DFT results

At the r2SCAN+rVV10 level, FeBa2SbS5 [Pnma] shows a root mean square displacement (RMSD) of Sb along the crystallographic a axis at 298 K of 0.107 Å, a b-axis RMS displacement of Sb at 298 K of 0.115 Å, an rms displacement of Sb along c at 298 K of 0.111 Å, a root mean square displacement (RMSD) of S along the crystallographic a axis at 298 K of 0.111 Å, a b-axis RMS displacement of S at 298 K of 0.112 Å and an rms displacement of S along c at 298 K of 0.113 Å. At the r2SCAN+U+rVV10 level, In2Mn3Cl8 [C2/m] shows a root mean square displacement (RMSD) of Cl along the crystallographic a axis at 298 K of 0.185 Å, a b-axis RMS displacement of Cl at 298 K of 0.156 Å and an rms displacement of Cl along c at 298 K of 0.157 Å. According to r²SCAN, PrPO4 [P21/c] has a root mean square displacement (RMSD) of Pr along the crystallographic a axis at 298 K of 0.068 Å, a b-axis RMS displacement of Pr at 298 K of 0.065 Å, an rms displacement of Pr along c at 298 K of 0.066 Å, a root mean square displacement (RMSD) of P along the crystallographic a axis at 298 K of 0.061 Å, a b-axis RMS displacement of P at 298 K of 0.064 Å and an rms displacement of P along c at 298 K of 0.063 Å. According to r2SCAN+rVV10, In2BaP2 [P21/m] has a root mean square displacement (RMSD) of Ba along the crystallographic a axis at 298 K of 0.108 Å, a b-axis RMS displacement of Ba at 298 K of 0.097 Å, an rms displacement of Ba along c at 298 K of 0.118 Å, a root mean square displacement (RMSD) of In along the crystallographic a axis at 298 K of 0.100 Å, a b-axis RMS displacement of In at 298 K of 0.098 Å and an rms displacement of In along c at 298 K of 0.099 Å. According to r²SCAN, K2GeF6 [P-3m1] has an rms displacement of K along c at 298 K of 0.153 Å, a square root of the mean-square displacement (MSD) of K along an axis normal to c at 298 K of 0.128 Å, an rms displacement of Ge along c at 298 K of 0.116 Å, a square root of the mean-square displacement (MSD) of Ge along an axis normal to c at 298 K of 0.096 Å, an rms displacement of F along c at 298 K of 0.149 Å and a square root of the mean-square displacement (MSD) of F along an axis normal to c at 298 K of 0.133 Å. At the r²SCAN level, terlinguaite (Hg2OCl) shows a root mean square displacement (RMSD) of Cl along the crystallographic a axis at 298 K of 0.126 Å, a b-axis RMS displacement of Cl at 298 K of 0.173 Å and an rms displacement of Cl along c at 298 K of 0.123 Å. According to r²SCAN, ScCuSrSe2S [Cmcm] has a root mean square displacement (RMSD) of Sc along the crystallographic a axis at 298 K of 0.085 Å, a b-axis RMS displacement of Sc at 298 K of 0.093 Å, an rms displacement of Sc along c at 298 K of 0.088 Å, a root mean square displacement (RMSD) of Se along the crystallographic a axis at 298 K of 0.087 Å, a b-axis RMS displacement of Se at 298 K of 0.086 Å and an rms displacement of Se along c at 298 K of 0.089 Å. At the r²SCAN level, Fe2YGe2 [I4/mmm] shows an rms displacement of Y along c at 298 K of 0.086 Å, a square root of the mean-square displacement (MSD) of Y along an axis normal to c at 298 K of 0.071 Å, an rms displacement of Fe along c at 298 K of 0.071 Å, a square root of the mean-square displacement (MSD) of Fe along an axis normal to c at 298 K of 0.086 Å, an rms displacement of Ge along c at 298 K of 0.077 Å and a square root of the mean-square displacement (MSD) of Ge along an axis normal to c at 298 K of 0.077 Å. According to r²SCAN, AlCuCa2O5 [Ima2] has a root mean square displacement (RMSD) of Ca along the crystallographic a axis at 298 K of 0.071 Å, a b-axis RMS displacement of Ca at 298 K of 0.077 Å, an rms displacement of Ca along c at 298 K of 0.088 Å, a root mean square displacement (RMSD) of Cu along the crystallographic a axis at 298 K of 0.075 Å, a b-axis RMS displacement of Cu at 298 K of 0.056 Å and an rms displacement of Cu along c at 298 K of 0.055 Å. According to r²SCAN, Pt2ZrMgSb2 [I-42d] has an rms displacement of Mg along c at 298 K of 0.090 Å, a square root of the mean-square displacement (MSD) of Mg along an axis normal to c at 298 K of 0.092 Å, an rms displacement of Zr along c at 298 K of 0.064 Å, a square root of the mean-square displacement (MSD) of Zr along an axis normal to c at 298 K of 0.064 Å, an rms displacement of Pt along c at 298 K of 0.072 Å and a square root of the mean-square displacement (MSD) of Pt along an axis normal to c at 298 K of 0.071 Å. At the r2SCAN+rVV10 level, AuRbBr3 [C2/m] shows a root mean square displacement (RMSD) of Rb along the crystallographic a axis at 298 K of 0.198 Å, a b-axis RMS displacement of Rb at 298 K of 0.217 Å, an rms displacement of Rb along c at 298 K of 0.232 Å, a root mean square displacement (RMSD) of Au along the crystallographic a axis at 298 K of 0.145 Å, a b-axis RMS displacement of Au at 298 K of 0.146 Å and an rms displacement of Au along c at 298 K of 0.149 Å. According to r²SCAN, DyTaO4 [C2/c] has a root mean square displacement (RMSD) of Dy along the crystallographic a axis at 298 K of 0.062 Å, a b-axis RMS displacement of Dy at 298 K of 0.062 Å, an rms displacement of Dy along c at 298 K of 0.064 Å, a root mean square displacement (RMSD) of Ta along the crystallographic a axis at 298 K of 0.056 Å, a b-axis RMS displacement of Ta at 298 K of 0.061 Å and an rms displacement of Ta along c at 298 K of 0.053 Å. According to r²SCAN, BiSrO2F [P21/m] has a root mean square displacement (RMSD) of O along the crystallographic a axis at 298 K of 0.129 Å, a b-axis RMS displacement of O at 298 K of 0.093 Å, an rms displacement of O along c at 298 K of 0.106 Å, a root mean square displacement (RMSD) of F along the crystallographic a axis at 298 K of 0.116 Å, a b-axis RMS displacement of F at 298 K of 0.128 Å and an rms displacement of F along c at 298 K of 0.132 Å. According to r²SCAN, ZnCoON [P4/nmm] has an rms displacement of N along c at 298 K of 0.082 Å and a square root of the mean-square displacement (MSD) of N along an axis normal to c at 298 K of 0.087 Å. At the r²SCAN level, GaMnSm3S7 [P63] shows an rms displacement of Sm along c at 298 K of 0.094 Å, a square root of the mean-square displacement (MSD) of Sm along an axis normal to c at 298 K of 0.089 Å, an rms displacement of Mn along c at 298 K of 0.096 Å, a square root of the mean-square displacement (MSD) of Mn along an axis normal to c at 298 K of 0.101 Å, an rms displacement of Ga along c at 298 K of 0.078 Å and a square root of the mean-square displacement (MSD) of Ga along an axis normal to c at 298 K of 0.094 Å. According to r2SCAN+U, MnGaMoO6 [P42nm] has an rms displacement of Mn along c at 298 K of 0.049 Å, a square root of the mean-square displacement (MSD) of Mn along an axis normal to c at 298 K of 0.052 Å, an rms displacement of Ga along c at 298 K of 0.054 Å, a square root of the mean-square displacement (MSD) of Ga along an axis normal to c at 298 K of 0.063 Å, an rms displacement of Mo along c at 298 K of 0.048 Å and a square root of the mean-square displacement (MSD) of Mo along an axis normal to c at 298 K of 0.054 Å. According to r²SCAN, orthorhombic Ca2Si has a root mean square displacement (RMSD) of Ca along the crystallographic a axis at 298 K of 0.120 Å, a b-axis RMS displacement of Ca at 298 K of 0.117 Å, an rms displacement of Ca along c at 298 K of 0.113 Å, a root mean square displacement (RMSD) of Si along the crystallographic a axis at 298 K of 0.114 Å, a b-axis RMS displacement of Si at 298 K of 0.102 Å and an rms displacement of Si along c at 298 K of 0.104 Å. At the r²SCAN level, TmAsS [Pnma] shows a root mean square displacement (RMSD) of S along the crystallographic a axis at 298 K of 0.075 Å, a b-axis RMS displacement of S at 298 K of 0.072 Å and an rms displacement of S along c at 298 K of 0.073 Å. At the r2SCAN+rVV10 level, Cu2GaAlTe4 [I-4] shows an rms displacement of Te along c at 298 K of 0.100 Å and a square root of the mean-square displacement (MSD) of Te along an axis normal to c at 298 K of 0.100 Å. At the r²SCAN level, Al4SrBaO8 [Imm2] shows a root mean square displacement (RMSD) of Al along the crystallographic a axis at 298 K of 0.073 Å, a b-axis RMS displacement of Al at 298 K of 0.068 Å, an rms displacement of Al along c at 298 K of 0.071 Å, a root mean square displacement (RMSD) of O along the crystallographic a axis at 298 K of 0.097 Å, a b-axis RMS displacement of O at 298 K of 0.090 Å and an rms displacement of O along c at 298 K of 0.093 Å. At the r²SCAN level, La2PN [P2/c] shows a root mean square displacement (RMSD) of La along the crystallographic a axis at 298 K of 0.091 Å, a b-axis RMS displacement of La at 298 K of 0.090 Å, an rms displacement of La along c at 298 K of 0.083 Å, a root mean square displacement (RMSD) of P along the crystallographic a axis at 298 K of 0.092 Å, a b-axis RMS displacement of P at 298 K of 0.091 Å and an rms displacement of P along c at 298 K of 0.089 Å. According to r2SCAN+U, CeSiBO5 [P31] has an rms displacement of O along c at 298 K of 0.078 Å and a square root of the mean-square displacement (MSD) of O along an axis normal to c at 298 K of 0.085 Å. According to r2SCAN+rVV10, Ba4As2S [I-42d] has an rms displacement of Ba along c at 298 K of 0.116 Å, a square root of the mean-square displacement (MSD) of Ba along an axis normal to c at 298 K of 0.115 Å, an rms displacement of As along c at 298 K of 0.105 Å, a square root of the mean-square displacement (MSD) of As along an axis normal to c at 298 K of 0.110 Å, an rms displacement of S along c at 298 K of 0.153 Å and a square root of the mean-square displacement (MSD) of S along an axis normal to c at 298 K of 0.112 Å. At the r²SCAN level, Na2ZnS2 [Ibam] shows a root mean square displacement (RMSD) of Na along the crystallographic a axis at 298 K of 0.155 Å, a b-axis RMS displacement of Na at 298 K of 0.140 Å, an rms displacement of Na along c at 298 K of 0.188 Å, a root mean square displacement (RMSD) of Zn along the crystallographic a axis at 298 K of 0.118 Å, a b-axis RMS displacement of Zn at 298 K of 0.133 Å and an rms displacement of Zn along c at 298 K of 0.110 Å.